Simulation summary

We ran r2SCAN+rVV10 on a-(HfO$_{2}$)$_{0.6}$(ZrO$_{2}$)$_{0.4}$ (remark: a learned potential made the glass) and found that its vibrational specific heat (harmonic, T = 100 K) is 0.130 J/(g K), its vibrational specific heat (harmonic, T = 150 K) is 0.199 J/(g K), its vibrational specific heat (harmonic, T = 200 K) is 0.253 J/(g K), its vibrational specific heat (harmonic, T = 250 K) is 0.294 J/(g K), its vibrational specific heat (harmonic, T = 300 K) is 0.323 J/(g K) and its vibrational specific heat (harmonic, T = 400 K) is 0.360 J/(g K).

We ran r2SCAN meta-GGA on amorphous Co71Ta20Zr9 (remark: a learned potential made the glass) and found that its vibrational specific heat (harmonic, T = 500 K) is 0.282 J/(g K) and its vibrational specific heat (harmonic, T = 600 K) is 0.284 J/(g K).

When a-Ge$_{18}$Te$_{27}$Se$_{29}$S$_{26}$ is calculated with r2SCAN+rVV10 (remark: a learned potential made the glass), the vibrational specific heat (harmonic, T = 100 K) is 0.210 J/(g K), the vibrational specific heat (harmonic, T = 150 K) is 0.252 J/(g K), the vibrational specific heat (harmonic, T = 200 K) is 0.274 J/(g K), the vibrational specific heat (harmonic, T = 250 K) is 0.287 J/(g K), the vibrational specific heat (harmonic, T = 300 K) is 0.295 J/(g K) and the vibrational specific heat (harmonic, T = 400 K) is 0.304 J/(g K).

When amorphous Ta56Au35Ti9 is calculated with r2SCAN meta-GGA (remark: a learned potential made the glass; some cells are partly ordered), the vibrational specific heat (harmonic, T = 100 K) is 0.110 J/(g K), the vibrational specific heat (harmonic, T = 150 K) is 0.126 J/(g K), the vibrational specific heat (harmonic, T = 200 K) is 0.133 J/(g K), the vibrational specific heat (harmonic, T = 250 K) is 0.136 J/(g K), the vibrational specific heat (harmonic, T = 300 K) is 0.138 J/(g K) and the vibrational specific heat (harmonic, T = 400 K) is 0.140 J/(g K).

When Ni$_{66}$Si$_{27}$P$_{7}$ metallic glass is calculated with r2SCAN meta-GGA (remark: a learned potential made the glass; some cells are partly ordered), the vibrational specific heat (harmonic, T = 500 K) is 0.492 J/(g K) and the vibrational specific heat (harmonic, T = 600 K) is 0.499 J/(g K).

When amorphous Si79Li21 oxide is calculated with r2SCAN+rVV10 (remark: a learned potential made the glass), the vibrational specific heat (harmonic, T = 500 K) is 1.05 J/(g K) and the vibrational specific heat (harmonic, T = 600 K) is 1.12 J/(g K).

When a-Sb$_{50}$Se$_{25}$S$_{25}$ (at.%) is calculated with r2SCAN+rVV10 (remark: a learned potential made the glass), the vibrational specific heat (harmonic, T = 100 K) is 0.203 J/(g K), the vibrational specific heat (harmonic, T = 150 K) is 0.237 J/(g K), the vibrational specific heat (harmonic, T = 200 K) is 0.254 J/(g K), the vibrational specific heat (harmonic, T = 250 K) is 0.263 J/(g K), the vibrational specific heat (harmonic, T = 300 K) is 0.268 J/(g K) and the vibrational specific heat (harmonic, T = 400 K) is 0.274 J/(g K).

When a-Ge$_{15}$Si$_{21}$Te$_{56}$Se$_{8}$ is calculated with r2SCAN+rVV10 (remark: a learned potential made the glass), the vibrational specific heat (harmonic, T = 500 K) is 0.257 J/(g K) and the vibrational specific heat (harmonic, T = 600 K) is 0.259 J/(g K).